## TiW (Cmmm)
EAM (force field) results
unit cell volume (4 atoms): 67.16 Å³